Calculated properties

Mn3Au11 (space group C2/m, monoclinic) | r2SCAN | N(EF) including spin-orbit coupling 0.30 per eV per atom
V2CoIn (space group Immm, orthorhombic) | WC | mean density of states in a window of roughly ±0.2 eV centred on EF 1.077 states/eV per atom | average vF 2.158 10⁵ m/s
hcp osmium | r2SCAN | shortest Os–Os bond length 2.68 angstrom
NiCu2Al4 (space group I4/mmm, tetragonal) | r2SCAN | mean ε2 over 800–2500 nm (interband only, no Drude term) 14
EuLiTeF (space group P4/nmm) | LDA (VWN) | maximum local spin moment 6.797 Bohr magnetons
La0.625Y0.375VO3 (space group P21/c, monoclinic), statistically disordered mixed crystal | HSE06 | theoretical energy gap 2.57 eV
rhodium oxyhydroxide (space group Pmn21, orthorhombic) | r2SCAN | first moment of the normalized rhodium partial phonon density of states 255 1/cm | first moment of the normalized oxygen partial phonon density of states 539 1/cm | first moment of the normalized hydrogen partial phonon density of states 1514 1/cm
NaAg2YCl6 (space group R3, rhombohedral) | MACE-MPA-0 (machine-learned potential) | bulk modulus B0 27 GPa
non-crystalline 44.4La2O3–42.1TiO2–6Al2O3–7.5HfO2 (mol%) | r2SCAN+rVV10 (remark: a learned potential made the glass) | cv (harmonic, 500 K) 0.452 kJ/(kg K) | cv (harmonic, 600 K) 0.465 kJ/(kg K)
HoTiFe8Co3 (space group Imm2, orthorhombic) | r2SCAN (remark: 4f moments left out) | site magnetic moment (max.) 2.83 Bohr magnetons | magnetization 1.61 T | magnitude of the spin polarisation of the Fermi-level density of states 31 % | energy advantage of parallel spin alignment over the best alternative arrangement 93 meV per magnetic atom
MnFeZrGe2 (space group I-4m2, tetragonal), under biaxial strain of +3% in the (110) plane | PBEsol | total magnetic moment per atom 0.78 μB/atom
Sr4N2HI (space group R-3m) | r2SCAN | energy above the hull (EAH) 12 meV/atom | atomization energy per atom 3.57 eV per atom | crystal density 4.50 g/cc | ΔEf with SOC -1.019 eV per atom
YbPdSn (space group Pnma) | r2SCAN | interband ε2 at 0.5 eV 85 | interband ε2 at 0.75 eV 53 | interband ε2 at 1 eV 30 | interband ε2 at 1.25 eV 20 | interband ε2 at 1.5 eV 17 | interband ε2 at 2 eV 13
MgNi6Zn5 (space group Immm) | r2SCAN | absorption cross section per particle volume (C_abs/V) for a small sphere immersed in water, 400 to 700 nm 26 μm²/μm³ | absorption cross section per particle volume (C_abs/V) for a small sphere immersed in water, 700 to 1350 nm 5.2 μm²/μm³
ZnCoFe4O8 (space group F-43m), at 300 K | r2SCAN+U | heat-carrier mean free path (median) 190 nm | median vg (heat carriers) 3.6 km/s | median lifetime of the phonons responsible for heat conduction 45 ps
Pr2NiZrO6 (space group P21/c) | r2SCAN+U | separation of the two highest valence bands in the VBM spin channel 0.00 eV
Co2FeAl (110) on top of AlGaAs2 (100) [zincblende (110)] | r2SCAN+rVV10 | minimum distance across the interface d_min 2.29 angstrom | interface dipole 0.38 eV
CuSnAs (space group P3m1, trigonal) | r2SCAN | formation energy from the elements 0.09 eV per atom
sodium hexafluorostannate (space group P42/mnm, tetragonal), at T = 300 K | r2SCAN | phononic part of the thermal conductivity 2.0 W m⁻¹ K⁻¹ | lattice contribution to thermal conductivity in the isotopically pure limit 2.0 W m⁻¹ K⁻¹ | κ_lat (grain size 100 nm) 1.7 W m⁻¹ K⁻¹ | lattice component of thermal diffusivity 0.82 mm²/s | heat capacity at constant volume (Cv) 2.48 MJ/(m³ K) | anharmonic phonon line width in % of frequency (heat-capacity-weighted average) 5.7
YSi3N5 (space group P212121, orthorhombic), p-type carriers | r2SCAN + spin-orbit coupling | thermopower S with 1e+18 carriers/cm³ at 600 K 782 uV/K | thermopower S with 1e+19 carriers/cm³ at 600 K 584 uV/K | thermopower S with 1e+20 carriers/cm³ at 600 K 386 uV/K | thermopower S with 1e+21 carriers/cm³ at 600 K 187 uV/K
calcium nitride bromide (space group R-3m, rhombohedral) | r2SCAN | mh* (ab plane) 4.4 m_e | mh* along c 24 m_e
Be2CON2 (space group Pnma) | r2SCAN+rVV10 | cell volume per atom 8.9 Å³/atom
LaZn3 (space group Cmcm, orthorhombic) | r2SCAN | average Bader charge of La 1.34 e | average Bader charge of Zn -0.45 e
C10H6AgNO2 (space group C2/c, monoclinic) | HSE06 | theoretical direct band gap 3.01 eV | theoretical band gap with SOC 2.95 eV